| crystal | space group | theory | unit cell volume [Å³] | number of formula units Z |
|---|---|---|---|---|
| AgCo | P-6m2, #187 | DFT-PBEsol | 27.53 | 1 |